| compound | symmetry | system | functional | result |
|---|---|---|---|---|
| Ca3BiN(110)/K2PtCl6(110) stack | - | - | r²SCAN+rVV10 | work of interfacial separation 1.46 J/m2; shortest distance across the interface 2.66 Å |
| BaMg5Au2 | Immm | (100) surface plane, 10.8 Å slab | r2SCAN | average nearest-neighbor distance 2.821 Å; slab thickness between the outermost nuclei 8.931 Å; minimum interatomic distance 2.658 Å |